r2SCAN predicts that Pt₂NiIn (space group I4/mmm) has a bulk modulus B of 193 GPa.
PET-OMAD-S (machine-learned potential) predicts that Ti₃WN₆ (space group Cmc2₁) has a bulk modulus B of 160 GPa.
r2SCAN+rVV10 predicts that body-centered cubic Nb has a bulk modulus B of 180 GPa. When it is measured, the bulk modulus is 175.7 GPa (isothermal, diamond anvil cell XRD).
r2SCAN+rVV10 predicts that CrPSe₂S₂ (space group C2/m) has a bulk modulus B of 30 GPa.
MACE-MPA-0 (machine-learned potential) gives Zr₂Ru₃PdSi₃ (space group Amm2) a bulk modulus B of 193 GPa.
r2SCAN+rVV10 gives SiSe2 (space group P42/nmc) a bulk modulus B of 33 GPa.
r2SCAN+rVV10 gives La₂SbN (space group Pnma) a bulk modulus B of 44 GPa.
r2SCAN gives SrCaLaBiO₆ (space group Pc) a bulk modulus B of 119 GPa.
r2SCAN+U gives Fe7Ti3O15 (space group Cc) a bulk modulus B of 194 GPa.
HSE06 predicts that Ba₆TiO₈ (space group Fm-3m) has a bulk modulus B of 83 GPa.
r2SCAN predicts that Ta2Ge (space group I4/mmm) has a bulk modulus B of 197 GPa.
r2SCAN+rVV10 gives Rb2CuTaTe4 (space group Fddd) a bulk modulus B of 18 GPa.
r2SCAN predicts that CaGaB3O7 (space group Cmme) has a bulk modulus B of 193 GPa.
r2SCAN gives Ti₃IrSe₆ (space group R-3) a bulk modulus B of 79 GPa.
r2SCAN predicts that α-Sc has a bulk modulus B of 57 GPa. Experimentally, it has a bulk modulus of 56 GPa (polycrystal, 298 K).
r2SCAN+rVV10 gives Ca₃N (space group P6₃/mcm) a bulk modulus B of 28 GPa.
r2SCAN gives Re2OsAl2 (space group I4/mmm) a bulk modulus B of 259 GPa.
r2SCAN+U gives Ni₁₅CoSi₈O₃₂ (space group C2/m) a bulk modulus B of 224 GPa.
EAM (force field) predicts that Ti₆CoCu (space group I4/mmm) has a bulk modulus B of 115 GPa.
r2SCAN predicts that YPd₂Ge (space group Pnma) has a bulk modulus B of 127 GPa.
r2SCAN gives AgAsS₂ (space group R-3) a bulk modulus B of 32 GPa.
r2SCAN+rVV10 predicts that BaHf₂SnS₆ (space group P2₁/m) has a bulk modulus B of 39 GPa.
PBEsol gives Ca₃MgC₆ (space group Pm) a bulk modulus B of 70 GPa.
r2SCAN gives CaPd6Ge4 (space group P-6m2) a bulk modulus B of 142 GPa.